Computed values

Q: What does r²SCAN give for Zn2CuNi6 in C2/m, #12?
A: The unit cell volume (Z = 2) is 198.5 Å³.

Q: What does B3LYP give for thallium bismuth telluride in R-3m, #166?
A: The unit cell volume (hexagonal axes, 12 atoms) is 461.2 Å³ and the volume per atom is 38.43 Å³.

Task: estimate the r²SCAN result for MnTi6Ge in R3m, #160.
Answer: cell volume V (hexagonal axes) 383.3 Å³ and number of formula units Z 3

Task: estimate the GGA-PBEsol result for PdInCl6 in P-1.
Answer: cell volume 180.3 Å³ and number of atoms in the cell 8